First-principles data

HSE06 predicts that neutral Cd$_\text{Mg}$ in MgCdS$_{2}$ (magnesium cadmium sulfide) (No. 26) (vs. pure elements, 32 atoms/cell) has an energy of formation of 1.60 eV. LDA gives a neutral Cu vacancy in MgCu2SbS4 (I-42m) (32-atom cell, from the pure elements) (remark: doubtful: it includes the strain energy of another functional's geometry) an energy of formation of 0.85 eV. r²SCAN gives a neutral O vacancy in PKU-5 (Al4B6O15) (site 9b at 0.07 0.68 0.26, O-rich) an energy of formation of 6.72 eV. PET-OMat-S (machine-learned potential) gives neutral In$_\text{Y}$ in YSc$_{2}$In$_{3}$N$_{6}$ (yttrium scandium indium nitride) (No. 99) (vs. pure elements, 48 atoms/cell) an energy of formation of 3.90 eV.